Calculations on Nb4InC2O (P-6m2) with r2SCAN-L yield a calculated Eg of 0.00 eV.